Simulation summary

crystal & space group & theory & result \\
\hline
SrMgSbF & P4/nmm & r2SCAN shifted to the HSE06 gap & calculated onset above band gap 1.14 eV; onset of direct absorption at 10 per μm 3.14 eV; direct absorption at 589 nm 0.038 per μm; efficiency of an ideal solar cell 0.5 μm thick by direct absorption 6.1 % \\
Li$_2$NpSe$_3$ & Cmmm & r2SCAN shifted to the HSE06 gap & calculated onset above band gap 0.28 eV; onset of direct absorption at 10 per μm 2.54 eV; direct absorption at 589 nm 3.2 per μm; efficiency of an ideal solar cell 0.5 μm thick by direct absorption 21.0 % \\
ordered GaSb$_{0.75}$As$_{0.25}$ & I$\bar{4}$2m & r2SCAN+rVV10 shifted to the HSE06 gap & calculated onset above band gap 0.07 eV; onset of direct absorption at 10 per μm 2.08 eV; direct absorption at 589 nm 11 per μm; efficiency of an ideal solar cell 0.5 μm thick by direct absorption 26.2 % \\
BaRhRuO$_6$ & P312 & r2SCAN shifted to the HSE06 gap & calculated onset above band gap 0.22 eV; onset of direct absorption at 10 per μm 1.26 eV; direct absorption at 589 nm 38 per μm; efficiency of an ideal solar cell 0.5 μm thick by direct absorption 25.4 % \\
CsIrTeO$_6$ & Imma & r2SCAN shifted to the HSE06 gap & calculated onset above band gap 0.14 eV; onset of direct absorption at 10 per μm 1.72 eV; efficiency of an ideal solar cell 0.5 μm thick by direct absorption 28.9 % \\
CrSb2S4Br & C2/m & r2SCAN+rVV10 shifted to the HSE06 gap & calculated onset above band gap 0.37 eV; onset of direct absorption at 10 per μm 2.36 eV; direct absorption at 589 nm 3.4 per μm; efficiency of an ideal solar cell 0.5 μm thick by direct absorption 20.9 % \\
ordered Rb$_2$AuAs$_{0.5}$P$_{0.5}$ & Amm2 & r2SCAN+rVV10 shifted to the HSE06 gap & calculated onset above band gap 0.53 eV; onset of direct absorption at 10 per μm 2.41 eV; direct absorption at 589 nm 1.9 per μm; efficiency of an ideal solar cell 0.5 μm thick by direct absorption 20.3 % \\
LiNpBr$_6$ & R$\bar{3}$ & r2SCAN+rVV10 shifted to the HSE06 gap & calculated onset above band gap 0.12 eV; onset of direct absorption at 10 per μm 2.37 eV; direct absorption at 589 nm 1.2 per μm; efficiency of an ideal solar cell 0.5 μm thick by direct absorption 20.8 % \\